Within DFT-PBEsol, ordered Cd0.25Zn0.75Se0.5Te0.5 in R3m is found to have a unit cell volume (hexagonal axes) of 636.3 Å³ and a number of atoms in the cell of 24.

Within PBE+D3(BJ), C1 Si1 in P3m1 is found to have a volume of the conventional unit cell of 63.91 Å³, a number of formula units Z of 3 and a volume per atom of 10.65 Å³.